{"compound": "Mo1 Nb2 Se1", "space_group": "No. 129", "system": "spin-orbit: if heavy", "method": "anisotropic Eliashberg theory in r2SCAN", "superconducting temperature by anisotropic Eliashberg theory in r2SCAN, with any correction for spin-orbit coupling [K]": 9.4}
{"compound": "CuS (copper(II) sulfide)", "space_group": "No. 166", "system": "spin-orbit: if heavy", "method": "anisotropic Eliashberg theory in r2SCAN", "superconducting temperature by anisotropic Eliashberg theory in r2SCAN, with any correction for spin-orbit coupling [K]": 1.6}
{"compound": "Y5Al2O2", "space_group": "Imma", "method": "anisotropic Eliashberg theory in r2SCAN", "superconducting temperature by anisotropic Eliashberg theory in r2SCAN, with any correction for spin-orbit coupling [K]": 0.5}